First-principles data

NiAuGa2Te4 (space group I-4, No. 82) by r2SCAN+rVV10 -> E above hull 90 meV atom⁻¹, cohesive energy per atom 3.31 eV per atom, DOS at the Fermi level 0.21 per eV per atom, unrenormalised electronic heat capacity coefficient 3.84 mJ/(mol K²), calculated density 6.76 g/cm3, DFT+SOC formation energy -0.203 eV per atom
CaY4S4 (space group C2/m, No. 12) by DFT (r2SCAN) -> E above hull 38 meV atom⁻¹, cohesive energy per atom 5.40 eV per atom, DOS at the Fermi level 0.53 per eV per atom, unrenormalised electronic heat capacity coefficient 11.16 mJ/(mol K²), calculated density 4.17 g/cm3
Ba3Zn3Al (space group C2/m, No. 12) by DFT (r2SCAN) -> E above hull 42 meV atom⁻¹, cohesive energy per atom 2.21 eV per atom, DOS at the Fermi level 0.74 per eV per atom, unrenormalised electronic heat capacity coefficient 12.25 mJ/(mol K²), calculated density 4.68 g/cm3
Y2Ir7 (space group R-3m, No. 166) by DFT (r2SCAN) -> E above hull 36 meV atom⁻¹, cohesive energy per atom 7.00 eV per atom, DOS at the Fermi level 0.80 per eV per atom, unrenormalised electronic heat capacity coefficient 16.92 mJ/(mol K²), calculated density 16.14 g/cm3, DFT+SOC formation energy -0.557 eV per atom